When ZrRbCsO3 (C2/c) is calculated with r²SCAN, the energy above the hull (EAH) is 11 meV atom⁻¹, the cohesive energy is 5.26 eV/atom and the theoretical density is 4.61 g/cm3.
We ran r²SCAN shifted to the HSE06 gap on MgMnHfS4 (Imma) and found that its index of refraction for a-polarized light (589 nm) is 2.60, its real part of the refractive index for E ∥ b at 589 nm is 2.75 and its nc(589 nm) is 2.80.
When Ti2Cu3Ag3 (P21/m) (2 + 2 superlattice) is calculated with EAM (force field), the arithmetic mean of the Voigt and Reuss shear moduli is 31.24 GPa, the Young's modulus (Voigt–Reuss–Hill average) is 85.86 GPa, the isotropic Poisson ratio (VRH) is 0.374, the polycrystalline longitudinal sound velocity is 4.384 km/s, the polycrystalline transverse sound velocity is 1.965 km/s and the Debye temperature from elastic wave velocities is 263.8 K.
When PaNaBr4 (C2/m) is calculated with r²SCAN+rVV10, the Pa spin moment magnitude (with SOC) is 1.39 μ_B and the net μ_spin (SOC) is 1.94 μB per formula unit.
We ran DD-RSH-CAM on iron in an interstitial position (Fe_i) in Si2CN4 (Aea2) (remark: further charges may be stable) and found that its transition level ε(+/2+) measured from the VBM is 3.79 eV, its transition level ε(+/2+) measured down from the CBM is 3.67 eV, its transition level ε(-/+) measured from the VBM is 4.79 eV, its transition level ε(-/+) measured down from the CBM is 2.67 eV, its transition level ε(2-/-) measured from the VBM is 6.24 eV and its transition level ε(2-/-) measured down from the CBM is 1.22 eV.
We ran r²SCAN on La2CN3Br (Cmmm) and found that its energy spacing of the two uppermost valence bands is 0.34 eV.
We ran r²SCAN on the ScCuS2(10-13) surface (P3m1) and found that its surface energy γ is 0.60 J/m2.
When C2H8N4O4Se (P-1) is calculated with r²SCAN+rVV10, the electron band mass is 3.40 m0.
We ran r²SCAN on Cu3Au8Zn2 (Cmmm) and found that its formation energy is -0.05 eV/atom.
When GaAl3P2As2 (Amm2) (ε_[100] = +0.8%, uniaxial) is calculated with r²SCAN, the d_max from P to its first coordination shell is 2.398 Å and the average lateral strain is -0.191 %.
We ran HSE06, corrected for spin-orbit coupling on lead tetraborate (PbB4O7) (Pmn21) and found that its calculated smallest direct band-gap energy Eg,dir is 5.66 eV.
When InTl3Rb2Cl6 (C2/m) is calculated with r²SCAN+rVV10, the ⟨V_Bader⟩(Rb) is 28.0 Å³, the ⟨V_Bader⟩(Tl) is 32.8 Å³, the ⟨V_Bader⟩(In) is 31.8 Å³ and the ⟨V_Bader⟩(Cl) is 34.9 Å³.
When SnNi2 (P4/nmm) is calculated with r²SCAN, the theoretical density is 9.21 g/cm3 and the formation energy ΔEcp relative to the most competing phases is 91 meV atom⁻¹.
We ran r²SCAN on cadmium germanium nitride (CdGeN2) (I-42d) (calculated at 300 K) and found that its intragranular κ_lat along the a axis (grain size 100 nm) is 8.9 W m-1 K-1, its κL ∥ b (within one 100 nm grain) is 8.9 W m-1 K-1 and its κL along c in a single 100 nm grain is 7.7 W m-1 K-1.
When C12H8F12I2N2 (P-1) is calculated with r²SCAN+rVV10, the average Bader charge of C is 0.81 e, the average Bader charge of H is 0.06 e, the average Bader charge of N is -1.35 e, the average Bader charge of I is 0.21 e and the average Bader charge of F is -0.66 e.
When TiHf3O8 (C2/m) (at the lattice parameters of Hf3ZrO8) is calculated with DD-RSH-CAM+SOC, the calculated minimum direct band gap is 5.322 eV.
When trihafnium tetranitride (Hf3N4) (R-3m) is calculated with r²SCAN shifted to the HSE06 gap, the RI at 589 nm (polarization ⊥ c) is 3.07 and the nc(589 nm) is 2.86.
We ran r²SCAN+rVV10 on Cs4HTeBr (I4mm) and found that its number of 5p electrons per tellurium atom in filled states is 5.4, its VBM-referenced center of mass of the occupied Te 5p partial DOS is -0.28 eV, its number of 4p electrons per bromine atom in filled states is 5.8 and its VBM-referenced center of mass of the occupied Br 4p partial DOS is -2.94 eV.
When a K atom occupying a Rb lattice site in H10 Mg3 Rb4 (Cmce) (8f site, fractional coordinates 0, 0.04, 0.36) is calculated with HSE, the transition level ε(0/2+) measured from the VBM is 1.51 eV and the transition level ε(0/2+) measured down from the CBM is 2.95 eV.
We ran r²SCAN + spin-orbit coupling on holes in Zr(SO4)2 (Pnma) (remark: The holes are so heavy that they may hop rather than move in bands, which the calculation assumes) and found that its S at carrier concentration 1e+18 cm⁻³ and T = 600 K is 835 μV/K, its S at carrier concentration 1e+19 cm⁻³ and T = 600 K is 637 μV/K, its S at carrier concentration 1e+20 cm⁻³ and T = 600 K is 438 μV/K and its S at carrier concentration 1e+21 cm⁻³ and T = 600 K is 242 μV/K.
We ran DD-RSH-CAM on AgGeTaO5 (C2/c) and found that its calculated largest energy gap near the Fermi level is 5.502 eV and its calculated HOMO-LUMO gap is 5.502 eV.
When monolayer ZrSe2 on Ru(0001) is calculated with r²SCAN+rVV10 with HSE06 band edges (remark: this method failed a lab check: a barrier's change between two contacts, against spectra), the Ec − EF at the interface is 0.338 eV and the EF − Ev at the interface is 0.704 eV.
We ran r²SCAN+U on NaFeSe2O8 (C2/m) and found that its calculated smallest direct band-gap energy Eg,dir is 2.52 eV.
We ran r²SCAN+D3(BJ) on bismuth replacing mercury (Bi_Hg) (next to 2 Se and 2 Te) in Hg2Cd2Se3Te (P1) (on 1 of 8 sublattice sites) (remark: doubtful: it includes the strain energy of another functional's geometry) and found that its substitution energy E_sub is 1.16 eV.